Simulation summary

RbLuSe₂ in R-3m / r²SCAN+rVV10 / effective mass of electrons 0.48 mₑ